DFT results

compound & symmetry & method & lowest IR-active phonon frequency [cm⁻¹] \\
\hline
monoclinic TiNiCu₂O₄ & C2/m & derived from displacements and Berry phases for the dielectric response (r²SCAN+U) & 96 \\